Within r2SCAN with hybrid band edges, In<sub>0.8</sub>Hf<sub>0.2</sub>O<sub>1.6</sub> on GaN (remark: a learned potential made the glass) is found to have a valence band discontinuity (barrier for holes) of 1.247 eV. Within r2SCAN with HSE06 band edges, the HfSiO<sub>4</sub>–Ni<sub>3</sub>Mn interface (remark: a learned potential made the glass; doubtful) is found to have a p-type barrier height of 4.183 eV. Within r2SCAN with HSE06 band edges, the HfSiO<sub>4</sub>–Be<sub>3</sub>Ni interface (remark: a learned potential made the glass; doubtful) is found to have a p-type barrier height of 4.74 eV. the Pd (110)–1L BiOI interface was studied in r2SCAN+rVV10 with HSE06 band edges (remark: this method failed a lab check: a barrier's change between two contacts, against spectra), where its p-type barrier height equals 2.246 eV. amorphous Ba0.8Si0.2O1.2 on GaN was studied in r2SCAN with hybrid band edges (remark: a learned potential made the glass), where its valence band discontinuity (barrier for holes) equals 0.276 eV. the ZrO<sub>2</sub>–NbV interface was studied in r2SCAN with HSE06 band edges (remark: a learned potential made the glass; doubtful), where its p-type barrier height equals 4.041 eV. largely disordered Hf3Pd on amorphous ZrO2 with 7 O/nm² between them was studied in r2SCAN with HSE06 band edges (remark: a learned potential made the glass; doubtful), where its p-type barrier height equals 4.372 eV. the Al<sub>2</sub>O<sub>3</sub>–PtSi<sub>3</sub> interface was studied in r2SCAN with HSE06 band edges (remark: a learned potential made the glass; doubtful), where its p-type barrier height equals 4.245 eV. Within r2SCAN+rVV10 with HSE06 band edges, Pnnm InS (100) contacted by P6<sub>3</sub>/mmc NiAs (10-11) (remark: this method failed a lab check: a barrier's change between two metals on one substrate) is found to have a p-type barrier height of 1.83 eV. Within r2SCAN with HSE06 band edges, the HfO<sub>2</sub>–crystalline CuMo interface, with 4.5 interfacial O atoms per nm² (remark: a learned potential made the glass; doubtful) is found to have a p-type barrier height of 3.609 eV. Y<sub>2</sub>Au/AlAs (110) was studied in r2SCAN with HSE06 band edges (remark: this method failed its lab check), where its p-type barrier height equals 1.56 eV. Si<sub>0.9</sub>Al<sub>0.1</sub>O<sub>1.42</sub>N<sub>0.35</sub> on 4H-SiC was studied in r2SCAN with hybrid band edges (remark: a learned potential made the glass), where its valence band discontinuity (barrier for holes) equals 1.443 eV.